{"formula": "FePS", "sg": "Pmn21", "xc": "r2SCAN", "distance to the convex hull [meV per atom]": 28, "cohesive energy Ec [eV per atom]": 4.14, "electronic density of states at the Fermi level N(EF) [per eV per atom]": 0.15, "unenhanced Sommerfeld coefficient γ [mJ/(mol K²)]": 1.05, "density [g/cm³]": 4.89, "lab value": "FePS (arsenopyrite type, P21/c): density 4.84 g/cm³ (298 K, X-ray density)"}
{"formula": "C3Ge3Hf4Ti2", "sg": "C2/c", "xc": "r2SCAN", "distance to the convex hull [meV per atom]": 33, "cohesive energy Ec [eV per atom]": 6.66, "electronic density of states at the Fermi level N(EF) [per eV per atom]": 0.38, "unenhanced Sommerfeld coefficient γ [mJ/(mol K²)]": 10.7, "density [g/cm³]": 9.83, "spin-orbit-corrected formation energy per atom [eV per atom]": -0.883}
{"formula": "Cs2O6S2", "sg": "P63mc", "xc": "r2SCAN", "vibrational entropy at 50 K [J/(mol K)]": 60, "vibrational entropy at 100 K [J/(mol K)]": 127, "vibrational entropy at 200 K [J/(mol K)]": 219, "vibrational entropy at 298 K [J/(mol K)]": 285, "vibrational entropy at 600 K [J/(mol K)]": 424, "vibrational entropy at 1000 K [J/(mol K)]": 541}
{"formula": "C14H10Li2O6", "sg": "P21/c", "xc": "r²SCAN+rVV10", "CV,m at 50 K [J/(mol K)]": 54, "CV,m at 100 K [J/(mol K)]": 118, "CV,m at 200 K [J/(mol K)]": 230, "CV,m at 298 K [J/(mol K)]": 330, "CV,m at 600 K [J/(mol K)]": 531, "CV,m at 1000 K [J/(mol K)]": 646}
{"formula": "BLi3O8P2", "sg": "P-1", "xc": "r2SCAN", "CV,m at 50 K [J/(mol K)]": 20, "CV,m at 100 K [J/(mol K)]": 67, "CV,m at 200 K [J/(mol K)]": 154, "CV,m at 298 K [J/(mol K)]": 211, "CV,m at 600 K [J/(mol K)]": 294, "CV,m at 1000 K [J/(mol K)]": 326}
{"formula": "Nb4RhW", "sg": "P2/m", "xc": "r2SCAN", "distance to the convex hull [meV per atom]": 44, "cohesive energy Ec [eV per atom]": 6.71, "electronic density of states at the Fermi level N(EF) [per eV per atom]": 0.75, "unenhanced Sommerfeld coefficient γ [mJ/(mol K²)]": 10.56, "density [g/cm³]": 10.8, "spin-orbit-corrected formation energy per atom [eV per atom]": -0.181}
{"formula": "Sc3Mn2Ga6", "sg": "Pnma", "xc": "r2SCAN", "distance to the convex hull [meV per atom]": 4, "cohesive energy Ec [eV per atom]": 3.76, "electronic density of states at the Fermi level N(EF) [per eV per atom]": 0.44, "unenhanced Sommerfeld coefficient γ [mJ/(mol K²)]": 11.6, "density [g/cm³]": 5.96}
{"formula": "Ba8AgAu4", "sg": "C2/m", "xc": "r2SCAN", "distance to the convex hull [meV per atom]": 58, "cohesive energy Ec [eV per atom]": 3.02, "electronic density of states at the Fermi level N(EF) [per eV per atom]": 0.90, "unenhanced Sommerfeld coefficient γ [mJ/(mol K²)]": 27.6, "density [g/cm³]": 6.01, "spin-orbit-corrected formation energy per atom [eV per atom]": -0.492}